Computed values

Compound; Symmetry; Case; Theory; Remark; Result
Sr3CaAl8; P3m1; Pb(Al) center (site 1 of 4), 1 in 24; WC; -; density of states N(E) averaged over approximately EF ± 0.4 eV 0.503 states/eV per atom
Y4SbAsSe2; P2/m; Ge substituting for Sb, 1 in 4; HSE06; -; density of states N(E) averaged over approximately EF ± 0.4 eV 0.287 states/eV per atom
NiCuSn4; P4/mmm; -; optB88-vdW; -; density of states N(E) averaged over approximately EF ± 0.4 eV 0.427 states/eV per atom
Y6AuAg5; P2/m; -; GGA-PBEsol; -; density of states N(E) averaged over approximately EF ± 0.4 eV 0.759 states/eV per atom
Mg2Cu3ZnO6; Pm; -; r2SCAN+rVV10; doubtful: a missing or small moment may come from starting with too little spin, or none; density of states N(E) averaged over approximately EF ± 0.4 eV 0.269 states/eV per atom
WIr2Ga; P4/mmm; -; LAK; -; density of states N(E) averaged over approximately EF ± 0.4 eV 0.326 states/eV per atom
Fe5Pd; P2/m; -; r²SCAN; -; "density of states N(E) averaged over approximately EF ± 0.4 eV 0.613 states/eV per atom; spin polarization P close to the Fermi level -59.98 %; VRH shear modulus G 56.47 GPa; E_Hill 152.8 GPa; max. atomic spin moment ms 3.141 Bohr magnetons; Hill-averaged Poisson ratio 0.353"
RuCo2Ni2Si10; I4/mmm; -; HSE06; -; "density of states N(E) averaged over approximately EF ± 0.4 eV 0.233 states/eV per atom; VRH shear modulus G 68.21 GPa; E_Hill 182.8 GPa; single-crystal elastic constant C11 284.5 GPa; single-crystal elastic constant C12 109.9 GPa; single-crystal elastic constant C13 167.3 GPa"
LaAgGa6; P4/mmm; neutral V(La) center, 32-atom cell; HSE06; -; density of states N(E) averaged over approximately EF ± 0.4 eV 0.255 states/eV per atom
Hf2VIrO8; Cmm2; -; LDA; -; density of states N(E) averaged over approximately EF ± 0.4 eV 0.190 states/eV per atom
Mg3Pd12Ag; P4/mmm; neutral H(i) center, 32-atom cell; OFR2; -; density of states N(E) averaged over approximately EF ± 0.4 eV 0.838 states/eV per atom
NaSe; P-62m; -; PBEsol+D3; -; density of states N(E) averaged over approximately EF ± 0.4 eV 0.383 states/eV per atom
hexagonal MgB2; -; Co(Mg) center, 1 in 8; LDA; -; density of states N(E) averaged over approximately EF ± 0.4 eV 0.245 states/eV per atom
MoRu3Ge4; R3; -; GGA-PBEsol; -; density of states N(E) averaged over approximately EF ± 0.4 eV 0.633 states/eV per atom
PtNi2Te3S3; R3; -; rev-vdW-DF2; -; density of states N(E) averaged over approximately EF ± 0.4 eV 0.455 states/eV per atom
RuWMoO8; Cm; +1.5% biaxial strain in the (100) plane; r²SCAN; -; density of states N(E) averaged over approximately EF ± 0.4 eV 0.215 states/eV per atom
anticotunnite Mg2Ge; -; +1.6% biaxial strain in the (001) plane; r²SCAN; -; "density of states N(E) averaged over approximately EF ± 0.4 eV 0.152 states/eV per atom; total energy per atom referenced to zero strain 3.773 meV/atom; mean in-plane stress (negative in compression) 1.889 GPa"
WRh7; Fm-3m; -; r²SCAN; -; density of states N(E) averaged over approximately EF ± 0.4 eV 1.027 states/eV per atom
Eu2O2S; P-3m1; -; BEEF-vdW; -; "density of states N(E) averaged over approximately EF ± 0.4 eV 1.736 states/eV per atom; spin polarization P close to the Fermi level 99.57 %; max. atomic spin moment ms 6.119 Bohr magnetons"
NbRh; P4/mmm; -; GGA-PBEsol; -; density of states N(E) averaged over approximately EF ± 0.4 eV 0.858 states/eV per atom
ScRh2Ni; P4/mmm; Ag(Rh) center, 1 in 16; HSE12; -; density of states N(E) averaged over approximately EF ± 0.4 eV 0.609 states/eV per atom
V6RuPd; Pm-3; -; WC; -; density of states N(E) averaged over approximately EF ± 0.4 eV 0.980 states/eV per atom
CaNiCuSi2; I-4m2; neutral V(Ca) center, 25-atom cell; r²SCAN; -; density of states N(E) averaged over approximately EF ± 0.4 eV 0.484 states/eV per atom
Hf6O; P-31m; neutral N interstitial, 28-atom cell; MS-PBEl; -; density of states N(E) averaged over approximately EF ± 0.4 eV 0.593 states/eV per atom